Computed values

Within r2SCAN, Ca2Ag15In2 in R-3m is found to have a size of the In NMR quadrupolar coupling CQ of 128 MHz and a highest In NQR frequency of 21.4 MHz.
Within r2SCAN+rVV10, BaCuBi3 in Pmn21 is found to have a size of the Cu NMR quadrupolar coupling CQ of 6.21 MHz and a highest Cu NQR frequency of 3.11 MHz.
LaScCu3 in Cmcm was studied in r2SCAN, where its size of the Sc NMR quadrupolar coupling CQ equals 6.99 MHz and its highest Sc NQR frequency equals 1.49 MHz.
Ca3NiZn in C2/m was studied in r2SCAN, where its size of the Zn NMR quadrupolar coupling CQ equals 3.31 MHz and its highest Zn NQR frequency equals 0.881 MHz.
Within r2SCAN+U, Mg14CoCrO16 in P4/mmm is found to have a size of the Cr NMR quadrupolar coupling CQ of 15.1 MHz and a highest Cr NQR frequency of 7.54 MHz.
Gd3AlO in Pm-3m was studied in r2SCAN, where its size of the Al NMR quadrupolar coupling CQ equals 0.496 MHz, its highest Al NQR frequency equals 0.149 MHz, its Vzz(O) equals -0.08 ×10²¹ V/m², its asymmetry parameter η of the O EFG tensor equals 0.00, its size of the O NMR quadrupolar coupling CQ equals 0.052 MHz and its highest O NQR frequency equals 0.016 MHz.
Sc2MgO in R-3m was studied in r2SCAN, where its size of the Mg NMR quadrupolar coupling CQ equals 9.72 MHz, its highest Mg NQR frequency equals 2.92 MHz, its Vzz(O) equals -1.28 ×10²¹ V/m², its asymmetry parameter η of the O EFG tensor equals 0.00, its size of the O NMR quadrupolar coupling CQ equals 0.793 MHz and its highest O NQR frequency equals 0.238 MHz.
Within r2SCAN, Zr4ZnO2 in Cmcm is found to have a size of the O NMR quadrupolar coupling CQ of 1.25 MHz and a highest O NQR frequency of 0.354 MHz.
SrNiSn2 in Cmcm was studied in r2SCAN, where its size of the Ni NMR quadrupolar coupling CQ equals 8.14 MHz and its highest Ni NQR frequency equals 4.40 MHz.
Within r2SCAN, LaCuAsP in I4/mmm is found to have a size of the Cu NMR quadrupolar coupling CQ of 3.77 MHz, a highest Cu NQR frequency of 1.88 MHz, a Vzz(As) of -32.2 ×10²¹ V/m², an asymmetry parameter η of the As EFG tensor of 0.23, a size of the As NMR quadrupolar coupling CQ of 242 MHz and a highest As NQR frequency of 122 MHz.
Within r2SCAN, LaBi2RuO8 in Cmmm is found to have a size of the Bi NMR quadrupolar coupling CQ of 313 MHz, a highest Bi NQR frequency of 50.3 MHz, a Vzz(Ru) of 9.74 ×10²¹ V/m², an asymmetry parameter η of the Ru EFG tensor of 0.25, a size of the Ru NMR quadrupolar coupling CQ of 108 MHz and a highest Ru NQR frequency of 32.1 MHz.
Within r2SCAN, LaGeS3 in P21/c is found to have a size of the Ge NMR quadrupolar coupling CQ of 28.8 MHz and a highest Ge NQR frequency of 4.69 MHz.
La2MgPdO6 in P21/c was studied in r2SCAN, where its size of the Mg NMR quadrupolar coupling CQ equals 0.390 MHz and its highest Mg NQR frequency equals 0.105 MHz.
Within r2SCAN+rVV10, MgInAs in R-3m is found to have a size of the In NMR quadrupolar coupling CQ of 57.6 MHz, a highest In NQR frequency of 9.60 MHz, a Vzz(As) of 3.75 ×10²¹ V/m², an asymmetry parameter η of the As EFG tensor of 0.00, a size of the As NMR quadrupolar coupling CQ of 28.2 MHz and a highest As NQR frequency of 14.1 MHz.
Within r2SCAN+U, KBaFeF6 in P312 is found to have a size of the Ba NMR quadrupolar coupling CQ of 1.68 MHz, a highest Ba NQR frequency of 0.839 MHz, a Vzz(Fe) of 0.148 ×10²¹ V/m², an asymmetry parameter η of the Fe EFG tensor of 0.00, a Vzz(F) of 6.76 ×10²¹ V/m² and an asymmetry parameter η of the F EFG tensor of 0.23.
potassium dimolybdate in C2/m was studied in r2SCAN, where its size of the Mo NMR quadrupolar coupling CQ equals 2.10 MHz and its highest Mo NQR frequency equals 0.622 MHz.